Calculated properties

At the r2SCAN+U level, BaFe2(P2O7)2 (C2/c) shows an isochoric heat capacity (50 K) of 57 J/(mol K), an isochoric heat capacity (100 K) of 143 J/(mol K), an isochoric heat capacity (200 K) of 265 J/(mol K), an isochoric heat capacity (298 K) of 340 J/(mol K), an isochoric heat capacity (600 K) of 452 J/(mol K) and an isochoric heat capacity (1000 K) of 494 J/(mol K). At the r2SCAN+U level, La3FeO7 (Cmcm) shows an isochoric heat capacity (50 K) of 46 J/(mol K), an isochoric heat capacity (100 K) of 106 J/(mol K), an isochoric heat capacity (200 K) of 190 J/(mol K), an isochoric heat capacity (298 K) of 229 J/(mol K), an isochoric heat capacity (600 K) of 262 J/(mol K) and an isochoric heat capacity (1000 K) of 270 J/(mol K). According to r2SCAN meta-GGA, LaYGa2O6 (Pmc2_1) has an isochoric heat capacity (50 K) of 27 J/(mol K), an isochoric heat capacity (100 K) of 81 J/(mol K), an isochoric heat capacity (200 K) of 160 J/(mol K), an isochoric heat capacity (298 K) of 198 J/(mol K), an isochoric heat capacity (600 K) of 234 J/(mol K) and an isochoric heat capacity (1000 K) of 244 J/(mol K). At the r2SCAN meta-GGA level, GdNiBi (F-43m) shows an isochoric heat capacity (50 K) of 32.7 J/(mol K), an isochoric heat capacity (100 K) of 58.8 J/(mol K), an isochoric heat capacity (200 K) of 70.2 J/(mol K), an isochoric heat capacity (298 K) of 72.6 J/(mol K), an isochoric heat capacity (600 K) of 74.4 J/(mol K) and an isochoric heat capacity (1000 K) of 74.7 J/(mol K). At the r2SCAN meta-GGA level, Ba3P14 (P2_1/c) shows an isochoric heat capacity (50 K) of 119 J/(mol K), an isochoric heat capacity (100 K) of 206 J/(mol K), an isochoric heat capacity (200 K) of 321 J/(mol K), an isochoric heat capacity (298 K) of 369 J/(mol K), an isochoric heat capacity (600 K) of 408 J/(mol K) and an isochoric heat capacity (1000 K) of 418 J/(mol K). At the r2SCAN+U level, ferric selenate (Fe2(SeO4)3) (R-3) shows an isochoric heat capacity (50 K) of 56 J/(mol K), an isochoric heat capacity (100 K) of 139 J/(mol K), an isochoric heat capacity (200 K) of 246 J/(mol K), an isochoric heat capacity (298 K) of 306 J/(mol K), an isochoric heat capacity (600 K) of 382 J/(mol K) and an isochoric heat capacity (1000 K) of 408 J/(mol K). At the r2SCAN+rVV10 level, Ba2BiFeS5 (Pnma) shows an isochoric heat capacity (50 K) of 77.4 J/(mol K), an isochoric heat capacity (100 K) of 144.0 J/(mol K), an isochoric heat capacity (200 K) of 194.4 J/(mol K), an isochoric heat capacity (298 K) of 209.7 J/(mol K), an isochoric heat capacity (600 K) of 220.5 J/(mol K) and an isochoric heat capacity (1000 K) of 223.2 J/(mol K). According to r2SCAN+rVV10, Ag2ScGaSe4 (I-4) has an isochoric heat capacity (50 K) of 84.8 J/(mol K), an isochoric heat capacity (100 K) of 140.0 J/(mol K), an isochoric heat capacity (200 K) of 179.2 J/(mol K), an isochoric heat capacity (298 K) of 189.6 J/(mol K), an isochoric heat capacity (600 K) of 196.8 J/(mol K) and an isochoric heat capacity (1000 K) of 198.4 J/(mol K). According to r2SCAN meta-GGA, AgMn2InS4 (I-42m) has an isochoric heat capacity (50 K) of 63.2 J/(mol K), an isochoric heat capacity (100 K) of 114.4 J/(mol K), an isochoric heat capacity (200 K) of 166.4 J/(mol K), an isochoric heat capacity (298 K) of 183.2 J/(mol K), an isochoric heat capacity (600 K) of 195.2 J/(mol K) and an isochoric heat capacity (1000 K) of 197.6 J/(mol K). According to r2SCAN+rVV10, koettigite (Zn3(AsO4)2·8H2O) has an isochoric heat capacity (50 K) of 67 J/(mol K), an isochoric heat capacity (100 K) of 200 J/(mol K), an isochoric heat capacity (200 K) of 377 J/(mol K), an isochoric heat capacity (298 K) of 488 J/(mol K), an isochoric heat capacity (600 K) of 662 J/(mol K) and an isochoric heat capacity (1000 K) of 758 J/(mol K). At the r2SCAN+rVV10 level, ordered AgI0.75Br0.25 (I-42m) shows an isochoric heat capacity (50 K) of 32.0 J/(mol K), an isochoric heat capacity (100 K) of 43.6 J/(mol K), an isochoric heat capacity (200 K) of 48.2 J/(mol K), an isochoric heat capacity (298 K) of 49.0 J/(mol K), an isochoric heat capacity (600 K) of 49.6 J/(mol K) and an isochoric heat capacity (1000 K) of 49.8 J/(mol K). At the r2SCAN+rVV10 level, HfZrSeS5 (Pm) shows an isochoric heat capacity (50 K) of 41.6 J/(mol K), an isochoric heat capacity (100 K) of 100.8 J/(mol K), an isochoric heat capacity (200 K) of 159.2 J/(mol K), an isochoric heat capacity (298 K) of 178.4 J/(mol K), an isochoric heat capacity (600 K) of 193.6 J/(mol K) and an isochoric heat capacity (1000 K) of 197.6 J/(mol K). According to r2SCAN meta-GGA, Sr2Re6S11 (R-3c) has an isochoric heat capacity (50 K) of 89 J/(mol K), an isochoric heat capacity (100 K) of 217 J/(mol K), an isochoric heat capacity (200 K) of 367 J/(mol K), an isochoric heat capacity (298 K) of 420 J/(mol K), an isochoric heat capacity (600 K) of 460 J/(mol K) and an isochoric heat capacity (1000 K) of 469 J/(mol K). According to r2SCAN meta-GGA, Cu2Cr3GeS8 (R-3m) has an isochoric heat capacity (50 K) of 52 J/(mol K), an isochoric heat capacity (100 K) of 155 J/(mol K), an isochoric heat capacity (200 K) of 272 J/(mol K), an isochoric heat capacity (298 K) of 309 J/(mol K), an isochoric heat capacity (600 K) of 339 J/(mol K) and an isochoric heat capacity (1000 K) of 346 J/(mol K). According to r2SCAN+rVV10, MgGa2I8 (C2/m) has an isochoric heat capacity (50 K) of 158 J/(mol K), an isochoric heat capacity (100 K) of 221 J/(mol K), an isochoric heat capacity (200 K) of 257 J/(mol K), an isochoric heat capacity (298 K) of 266 J/(mol K), an isochoric heat capacity (600 K) of 273 J/(mol K) and an isochoric heat capacity (1000 K) of 274 J/(mol K). According to r2SCAN meta-GGA, AgZnAlF6 (P-31c) has an isochoric heat capacity (50 K) of 44.1 J/(mol K), an isochoric heat capacity (100 K) of 91.8 J/(mol K), an isochoric heat capacity (200 K) of 154.8 J/(mol K), an isochoric heat capacity (298 K) of 185.4 J/(mol K), an isochoric heat capacity (600 K) of 213.3 J/(mol K) and an isochoric heat capacity (1000 K) of 220.5 J/(mol K). According to r2SCAN meta-GGA, MgZn2(AsO4)2 (P2_1/c) has an isochoric heat capacity (50 K) of 40 J/(mol K), an isochoric heat capacity (100 K) of 105 J/(mol K), an isochoric heat capacity (200 K) of 190 J/(mol K), an isochoric heat capacity (298 K) of 238 J/(mol K), an isochoric heat capacity (600 K) of 294 J/(mol K) and an isochoric heat capacity (1000 K) of 312 J/(mol K). According to r2SCAN+rVV10, magnesium telluride (MgTe) (Pmmn) has an isochoric heat capacity (50 K) of 19.4 J/(mol K), an isochoric heat capacity (100 K) of 32.6 J/(mol K), an isochoric heat capacity (200 K) of 43.6 J/(mol K), an isochoric heat capacity (298 K) of 46.8 J/(mol K), an isochoric heat capacity (600 K) of 49.2 J/(mol K) and an isochoric heat capacity (1000 K) of 49.6 J/(mol K). At the r2SCAN meta-GGA level, SrMgSn (Pnma) shows an isochoric heat capacity (50 K) of 30.9 J/(mol K), an isochoric heat capacity (100 K) of 55.5 J/(mol K), an isochoric heat capacity (200 K) of 68.7 J/(mol K), an isochoric heat capacity (298 K) of 72.0 J/(mol K), an isochoric heat capacity (600 K) of 74.1 J/(mol K) and an isochoric heat capacity (1000 K) of 74.7 J/(mol K). According to r2SCAN+U, LaUO2Cl2 (P4mm) has an isochoric heat capacity (50 K) of 37.8 J/(mol K), an isochoric heat capacity (100 K) of 81.6 J/(mol K), an isochoric heat capacity (200 K) of 120.0 J/(mol K), an isochoric heat capacity (298 K) of 133.8 J/(mol K), an isochoric heat capacity (600 K) of 145.2 J/(mol K) and an isochoric heat capacity (1000 K) of 148.2 J/(mol K). At the r2SCAN+rVV10 level, NiSiSe3 (C2/m) shows an isochoric heat capacity (50 K) of 34.5 J/(mol K), an isochoric heat capacity (100 K) of 68.5 J/(mol K), an isochoric heat capacity (200 K) of 100.5 J/(mol K), an isochoric heat capacity (298 K) of 112.0 J/(mol K), an isochoric heat capacity (600 K) of 121.5 J/(mol K) and an isochoric heat capacity (1000 K) of 123.5 J/(mol K). According to r2SCAN meta-GGA, chalcopyrite TlCuS2 has an isochoric heat capacity (50 K) of 35.2 J/(mol K), an isochoric heat capacity (100 K) of 62.0 J/(mol K), an isochoric heat capacity (200 K) of 86.0 J/(mol K), an isochoric heat capacity (298 K) of 93.2 J/(mol K), an isochoric heat capacity (600 K) of 98.0 J/(mol K) and an isochoric heat capacity (1000 K) of 99.2 J/(mol K). At the r2SCAN meta-GGA level, NaInSi2O6 pyroxene shows an isochoric heat capacity (50 K) of 22 J/(mol K), an isochoric heat capacity (100 K) of 67 J/(mol K), an isochoric heat capacity (200 K) of 131 J/(mol K), an isochoric heat capacity (298 K) of 169 J/(mol K), an isochoric heat capacity (600 K) of 219 J/(mol K) and an isochoric heat capacity (1000 K) of 237 J/(mol K). At the r2SCAN+U+rVV10 level, W6PCl17 (C2) shows an isochoric heat capacity (50 K) of 166 J/(mol K), an isochoric heat capacity (100 K) of 334 J/(mol K), an isochoric heat capacity (200 K) of 494 J/(mol K), an isochoric heat capacity (298 K) of 547 J/(mol K), an isochoric heat capacity (600 K) of 586 J/(mol K) and an isochoric heat capacity (1000 K) of 593 J/(mol K). At the r2SCAN meta-GGA level, BaYGe4N7 (P63mc) shows an isochoric heat capacity (50 K) of 40 J/(mol K), an isochoric heat capacity (100 K) of 103 J/(mol K), an isochoric heat capacity (200 K) of 185 J/(mol K), an isochoric heat capacity (298 K) of 234 J/(mol K), an isochoric heat capacity (600 K) of 294 J/(mol K) and an isochoric heat capacity (1000 K) of 312 J/(mol K). According to r2SCAN meta-GGA, Na2AgF4 (P2_1/c) has an isochoric heat capacity (50 K) of 34.3 J/(mol K), an isochoric heat capacity (100 K) of 86.1 J/(mol K), an isochoric heat capacity (200 K) of 137.9 J/(mol K), an isochoric heat capacity (298 K) of 156.1 J/(mol K), an isochoric heat capacity (600 K) of 169.4 J/(mol K) and an isochoric heat capacity (1000 K) of 172.9 J/(mol K). According to r2SCAN meta-GGA, Zn3MnS4 (P3m1) has an isochoric heat capacity (50 K) of 48.0 J/(mol K), an isochoric heat capacity (100 K) of 103.2 J/(mol K), an isochoric heat capacity (200 K) of 161.6 J/(mol K), an isochoric heat capacity (298 K) of 180.0 J/(mol K), an isochoric heat capacity (600 K) of 194.4 J/(mol K) and an isochoric heat capacity (1000 K) of 197.6 J/(mol K). According to r2SCAN meta-GGA, Y6ZrO12 (R-3) has an isochoric heat capacity (50 K) of 46 J/(mol K), an isochoric heat capacity (100 K) of 154 J/(mol K), an isochoric heat capacity (200 K) of 314 J/(mol K), an isochoric heat capacity (298 K) of 384 J/(mol K), an isochoric heat capacity (600 K) of 448 J/(mol K) and an isochoric heat capacity (1000 K) of 464 J/(mol K). According to r2SCAN meta-GGA, corundum-type Mg4Ta2O9 has an isochoric heat capacity (50 K) of 26 J/(mol K), an isochoric heat capacity (100 K) of 88 J/(mol K), an isochoric heat capacity (200 K) of 210 J/(mol K), an isochoric heat capacity (298 K) of 276 J/(mol K), an isochoric heat capacity (600 K) of 344 J/(mol K) and an isochoric heat capacity (1000 K) of 363 J/(mol K). At the r2SCAN meta-GGA level, Zr5CuSn3 (P6_3/mcm) shows an isochoric heat capacity (50 K) of 76.5 J/(mol K), an isochoric heat capacity (100 K) of 159.3 J/(mol K), an isochoric heat capacity (200 K) of 204.3 J/(mol K), an isochoric heat capacity (298 K) of 215.1 J/(mol K), an isochoric heat capacity (600 K) of 222.3 J/(mol K) and an isochoric heat capacity (1000 K) of 223.2 J/(mol K). At the r2SCAN meta-GGA level, Ba4InIrO8 (Cmmm) shows an isochoric heat capacity (50 K) of 80 J/(mol K), an isochoric heat capacity (100 K) of 169 J/(mol K), an isochoric heat capacity (200 K) of 259 J/(mol K), an isochoric heat capacity (298 K) of 298 J/(mol K), an isochoric heat capacity (600 K) of 335 J/(mol K) and an isochoric heat capacity (1000 K) of 343 J/(mol K). At the r2SCAN meta-GGA level, tetragonal BaNi2As2 shows an isochoric heat capacity (50 K) of 49.0 J/(mol K), an isochoric heat capacity (100 K) of 87.5 J/(mol K), an isochoric heat capacity (200 K) of 112.5 J/(mol K), an isochoric heat capacity (298 K) of 119.0 J/(mol K), an isochoric heat capacity (600 K) of 123.0 J/(mol K) and an isochoric heat capacity (1000 K) of 124.0 J/(mol K).